Within r²SCAN, beta-Si₃N₄ (space group P6₃/m, hexagonal) is found to have a cell volume (14 atoms) of 145.6 Å³.